First-principles data

r2SCAN run on TmAl3(BO3)4 (R32) finished: rms displacement along one axis at 0 K (Tm) = 0.032 Å, rms displacement along one axis at 0 K (Al) = 0.042 Å, rms displacement along one axis at 0 K (B) = 0.049 Å, rms displacement along one axis at 0 K (O) = 0.052 Å
r2SCAN run on Ce₂GeHfN₅ (No. 36) finished: nearest neighbours (Ge–N) = 1.87 Å, nearest neighbours (Hf–N) = 2.10 Å, nearest neighbours (Ce–N) = 2.36 Å
r2SCAN run on B₆Lu₂Ni₃ (No. 65) finished: width of hyperbolic range = 0.00 eV, mean interband ε2 from 800 to 2500 nm = 36
r2SCAN shifted to the HSE06 gap run on CaLa₂N₄Th (No. 139) finished: computed onset above band gap = 0.59 eV, onset of direct absorption at 10 per μm = 2.23 eV, direct absorption at 589 nm = 6.9 per μm, efficiency of an ideal solar cell 0.5 μm thick by direct absorption = 23.7 %
r2SCAN run on Li3Zn2SbO6 (C2/m) (remark: without LO-TO splitting) finished: highest zone-center phonon frequency = 635 cm⁻¹
r2SCAN run on Ca₄O₁₁Ti₄ (112̄) surface (No. 1) finished: surface energy = 1.17 J/m²
r2SCAN run on AgAu₂Ba₃ (No. 65) finished: field gradient Vzz (Ag) = 1.64 ×10²¹ V/m², field gradient's asymmetry (Ag) = 0.36
HSE06 run on F₆HPbTl (No. 1) finished: computed band gap = 2.25 eV
HSE06 run on Hf₂N₄Zr (No. 166) finished: volume = 12.0 Å³ per atom
r2SCAN+rVV10 run on KBaHgBi (F-43m) finished: energy above hull = 0.0 meV/atom, cohesive energy = 2.37 eV/atom, density = 6.74 g/cm³, formation energy with spin-orbit coupling = -0.759 eV/atom
r2SCAN with HSE06 band edges run on La on c-BN(110) (remark: this method failed its lab check) finished: electron barrier = 2.72 eV, hole barrier = 3.06 eV
r2SCAN run on Mg₅Pd₆Rh (No. 71) finished: volume = 15.4 Å³ per atom
G0W0+BSE run on MgH12TeO9 (R3) finished: binding energy of the lowest direct exciton = 1.790 eV, energy of the lowest bright exciton = 5.580 eV, refractive index at 589 nm with excitons = 1.659
r2SCAN+rVV10 run on Bi₂CsKPt (No. 51) finished: formation energy = -0.45 eV per atom
r2SCAN run on Ge₄La₂Rh₅ (No. 69) finished: electrons per atom (filled shells, La 5d) = 2.0, band centre from the Fermi level (filled shells, La 5d) = -2.81 eV, electrons per atom (filled shells, La 4f) = 0.2, band centre from the Fermi level (filled shells, La 4f) = -2.05 eV, electrons per atom (filled shells, Rh 4d) = 8.4, band centre from the Fermi level (filled shells, Rh 4d) = -2.94 eV
r2SCAN+rVV10 run on HfPr₃S₈Tl₃ (No. 166) finished: electrons per atom (filled shells, Tl 6s) = 1.9, band centre from the valence band top (filled shells, Tl 6s) = -4.34 eV, electrons per atom (filled shells, Tl 6p) = 0.9, electrons per atom (filled shells, Pr 5d) = 1.8, electrons per atom (filled shells, Hf 5d) = 2.5, electrons per atom (filled shells, S 3p) = 4.7
r2SCAN run on AuY (110) surface (No. 63), Au termination above Y finished: tensile surface stress averaged over directions = 1.1 N/m
r2SCAN+rVV10 shifted to the HSE06 gap run on H₆O₆Te (No. 14) finished: refractive index at long wavelengths = 1.60, electronic permittivity = 2.58, refractive index at 589 nm = 1.62, birefringence at long wavelengths = 0.034, birefringence at 589 nm = 0.034, Abbe number = 60
HSE06+SOC run on Ca₄GeP₄ (No. 137), p-type carriers finished: Seebeck coefficient at 600 K (doping 1e+18 per cm³) = 650 μV/K, Seebeck coefficient at 600 K (doping 1e+19 per cm³) = 456 μV/K, Seebeck coefficient at 600 K (doping 1e+20 per cm³) = 263 μV/K, Seebeck coefficient at 600 K (doping 1e+21 per cm³) = 105 μV/K
r2SCAN run on zinc oxide (ZnO), defect pair of a missing O atom and Sn incorporated on the Zn sublattice (remark: Sn_Zn–v_O(+4) may not be converged) finished: lowest energy found relative to the nearest pair (charge +4, 3.23 Å apart) = -0.38 eV, lowest energy found relative to the nearest pair (charge +4, 3.79 Å apart) = -0.73 eV, lowest energy found relative to the nearest pair (charge +4, 4.57 Å apart) = -0.72 eV
r2SCANh run on Al₁₅InN₁₆O₁₆Zn₁₆ (No. 8), spin-restricted finished: density = 4.77 g/cm³
r2SCAN+SOC run on CaO₆SnTi₂ (No. 38), p-type carriers finished: highest power factor over relaxation time (300 K) = 7.6 ×10¹⁰ W/(m K² s), highest power factor over relaxation time (600 K) = 17 ×10¹⁰ W/(m K² s), highest power factor over relaxation time (900 K) = 25 ×10¹⁰ W/(m K² s)
r2SCANh run on O₁₉Sr₇W₄ (No. 12) finished: net magnetic moment = 0.00 μB per atom
r2SCAN run on Au₃Ba₂P (No. 25) finished: plasma frequency = 3.43 eV, rms Fermi velocity = 5.80 ×10⁵ m/s, resistivity times mean free path = 26.6 ×10⁻¹⁶ Ω m², lowest plasma frequency = 2.19 eV, highest plasma frequency = 4.39 eV, resistivity times mean free path along best axis = 19.4 ×10⁻¹⁶ Ω m²
Meep, on r2SCAN run on Ni2In-type GaMnPt finished: wire-grid extinction ratio at 365 nm = 24.6 dB, wire-grid transmittance at 365 nm = 65 %
r2SCAN run on LaNi₂Si (No. 194) finished: resistivity times mean free path along worst axis = 35.4 ×10⁻¹⁶ Ω m²
r2SCAN run on aluminum nitride (AlN), defect pair of O incorporated on the N sublattice and Ge incorporated on the Al sublattice finished: metastable transition level above valence band (+2/+1) = 2.47 eV, metastable transition level above valence band (+1/0) = 2.47 eV, metastable transition level above valence band (0/-1) = 4.88 eV, metastable transition level above valence band (-1/-2) = 4.69 eV
r2SCAN+rVV10 run on C₄H₁₆I₄N₂O₂Pb (No. 14) finished: energy above hull = 86 meV/atom, cohesive energy = 3.65 eV/atom, density = 3.52 g/cm³, formation energy with spin-orbit coupling = -0.451 eV/atom
r2SCAN run on Dy₄GaS₉Sb (No. 41) finished: electrons per atom (filled shells, Sb 5p) = 2.4, electrons per atom (filled shells, S 3p) = 4.7, band centre from the valence band top (filled shells, S 3p) = -2.05 eV
r2SCAN run on LaRh₂Zn₄ (No. 136) finished: mean Bader charge (La) = 1.53 e, mean Bader charge (Rh) = -1.02 e, mean Bader charge (Zn) = 0.13 e
r2SCAN run on AlAu₂Pd (No. 69) finished: states at the Fermi level = 0.29 per eV per atom
r2SCAN run on Cu₂GePd (No. 69) finished: electrons per atom (filled shells, Ge 4p) = 3.1, band centre from the Fermi level (filled shells, Ge 4p) = -4.39 eV